{"formula": "InAlTe₃", "sg": "Cc, monoclinic", "xc": "r2SCAN+rVV10", "unit cell volume [Å³]": 679.0, "number of formula units Z": 4}
{"formula": "VCrMo2C2N2", "sg": "P-3m1", "xc": "DFT-PBEsol", "unit cell volume [Å³]": 146.3, "number of atoms in the cell": 16}
{"formula": "CsNaOsO₄", "sg": "I-4, tetragonal", "xc": "MACE-MPA-0 (machine-learned potential)", "unit cell volume (14 atoms) [Å³]": 333.7, "volume per atom [Å³]": 23.84}
{"formula": "ZnTe", "sg": "F-43m", "xc": "Stillinger-Weber (force field)", "unit cell volume [Å³]": 227.1, "number of formula units Z": 4}
{"formula": "CaZnTa₂N₂O₄", "sg": "I-42m, tetragonal", "xc": "r2SCAN+D3(BJ)", "unit cell volume (20 atoms) [Å³]": 232.4, "volume per atom [Å³]": 11.62}
{"formula": "ordered In₀.₂₅Ga₀.₇₅BSe₂", "sg": "P3m1, trigonal", "xc": "HSE06+D3", "unit cell volume (16 atoms) [Å³]": 331.8, "volume per atom [Å³]": 20.74}
{"formula": "Ge4S5", "sg": "P-3m1", "xc": "DFT-PBEsol", "unit cell volume [Å³]": 170.9, "number of atoms in the cell": 9}
{"formula": "WPd₅Cu₄", "sg": "P4/mmm, tetragonal", "xc": "PET-MAD-S 1.6 (machine-learned potential)", "unit cell volume (10 atoms) [Å³]": 136.3, "volume per atom [Å³]": 13.63}
{"formula": "CsRbLi₄AsP", "sg": "Pmm2, orthorhombic", "xc": "DFT-HSE06", "unit cell volume [Å³]": 200.8, "number of formula units Z": 1}
{"formula": "Ti3NbRu", "sg": "R3m", "xc": "rev-vdW-DF2", "unit cell volume (hexagonal axes) [Å³]": 240.0, "number of atoms in the cell": 15, "volume per atom [Å³]": 16.00}
{"formula": "NbCrAlC", "sg": "P-6m2", "xc": "PET-OMAD-S (machine-learned potential)", "unit cell volume (Z = 2) [Å³]": 101.0}
{"formula": "BaCu₂CrS₄", "sg": "I222, orthorhombic", "xc": "DFT-r2SCAN", "unit cell volume (16 atoms) [Å³]": 361.1}